First-principles data

rSCAN predicts that Na2HCl in P4/mmm (remark: doubtful: it includes the strain energy of another functional's geometry) has a mixing enthalpy with respect to Fm-3m NaCl and Fm-3m NaH of 70.11 meV/atom.